DFT results

MgBi2 (Cmcm)
functional: r2SCAN+rVV10
ε2^inter(3 eV): 9.3
ε2^inter(5 eV): 5.9

monoclinic ordered GeSe0.25S0.75 (Pm), free holes
functional: r2SCAN + SOC
remark: The undoped crystal's own electrons and holes change the coefficient by 10 μV/K or more up to 10¹⁹ per cm³ at 900 K, and the second set's often at heavier doping and lower temperature too. Those values hang on the gap, and on giving electrons and holes the same relaxation time. r2SCAN usually makes a gap too narrow. HSE06 gives these bands a gap of 1.05 eV
max. power factor/τ (Seebeck magnitude ≥ 100 μV/K, T = 300 K): 17 ×10¹⁰ W/(m K² s)

tetragonal Au3CuY2Mg2 (I4mm)
functional: r²SCAN
softest optical mode frequency at q = 0 (negative if unstable): 39.36 1/cm

tetragonal MoB(001) with a tetragonal Sn(110) overlayer
functional: r2SCAN+rVV10
work of separation: 2.03 J m-2
d_min (film–substrate): 2.33 Å
Φ(Sn) − Φ(MoB): -0.104 eV

tetragonal HfCuF2 (I4/mmm)
functional: r²SCAN
ΔHf: -2.28 eV/atom

monoclinic KFe3H2As4O16 (C2/c)
functional: r2SCAN+U
separation of the two highest valence bands in the VBM spin channel: 0.01 eV

tetragonal Ga6ZrMg (P4/mmm), neutral Mg_Ga center (site 1 of 2), periodic cell with 32 atoms
functional: r²SCAN
density of states N(E) averaged over approximately EF ± 0.4 eV: 0.336 states/eV per atom

glassy Ti0.47Si0.31Nb0.22O2.11
functional: r2SCAN+rVV10
remark: a learned potential made the glass
density ρ: 3.419 g/cc
E-modulus: 78.459 GPa
cation coordination number (mean): 4.865
average nearest-neighbor bond length: 1.835 Å
energy of formation from the elements: -3.067 eV/atom